GGA-PBEsol run on WTiC₂ (space group P6̄m2, hexagonal), same cell size and shape as WMoC₂ finished: ab-plane electron-phonon resistivity at room temperature = 54.34 μΩ cm, 300 K lattice-scattering resistivity along c = 84.35 μΩ cm, electron-phonon coupling constant λ = 0.989, electron MFP at room temperature = 1.801 nm
rev-vdW-DF2 run on BN (space group Fmm2, orthorhombic), sheet, 2L finished: cleaving energy = 0.37 J/m²